Simulation summary

Ba2Sn3O8 (C2/m), Ba 3d core level, reference: barium, in space group 229; r2SCAN; binding energy relative to the valence band maximum 777.79 eV; chemical shift of the core level -2.71 eV; initial-state CLS -4.77 eV; final-state relaxation component of ΔBE 2.06 eV
Ge4SeS3 (P-1), Se 3d5/2 core level; HSE06; binding energy relative to the valence band maximum 53.04 eV
Cu2O (Cmcm), O 1s core level, reference: IrO2, in space group 136; r2SCAN; binding energy relative to the valence band maximum 530.86 eV; chemical shift of the core level 0.86 eV; initial-state CLS 0.11 eV; final-state relaxation component of ΔBE 0.75 eV
orthorhombic La<sub>4</sub>Ga<sub>6</sub>O<sub>15</sub> (Ima2), XPS Ga 2p signal, reference: gallium, in space group 64; r2SCAN; binding energy relative to the valence band maximum 1115.43 eV; chemical shift of the core level -0.97 eV; initial-state CLS -3.06 eV; final-state relaxation component of ΔBE 2.08 eV
HfO2 (P42/nmc), O 1s core level, reference: IrO2, in space group 136; r2SCAN; binding energy relative to the valence band maximum 527.81 eV; chemical shift of the core level -2.19 eV; initial-state CLS -3.85 eV; final-state relaxation component of ΔBE 1.66 eV
orthorhombic BiNbO<sub>4</sub> (Pnna), XPS Nb 3d5/2 signal; HSE06; binding energy relative to the valence band maximum 203.06 eV